PbFCl-type CaBrF (P4/nmm) / r²SCAN+rVV10 / calculated smallest direct bandgap minus fundamental bandgap of an isolated layer: 0.07 eV / monolayer ionization potential: 7.89 eV / ΔE_vac across an isolated layer: 0.00 eV / calculated ΔEg (free-standing 1L − bulk): 0.23 eV / 2D magnetization M2D of a freestanding layer: 0 μB per nm²
LaAcBiI5 (C2/m) / r²SCAN+rVV10 / enthalpy of formation: -1.59 eV/atom